DFT results

HfCuSi2 (space group P4/nmm), +2.4% biaxial strain in the (001) plane by WC => D(E) averaged from about 0.2 eV below to about 0.2 eV above E_F 0.420 states/eV per atom
Rh2ZnAl (space group Fm-3m, no. 225) by r²SCAN => bulk modulus 208 GPa
Sr2MgAg3Sn4 (space group P-4m2, no. 115) by r²SCAN => abs. cross section per particle volume (small sphere in water, 400–700 nm) 19 μm²/μm³, abs. cross section per particle volume (small sphere in water, 700–1350 nm) 7.5 μm²/μm³
CsRbBr2F4 (space group R-3m, no. 166) by PET-MAD-S 1.6 (machine-learned potential) => formation energy -1.9 eV/atom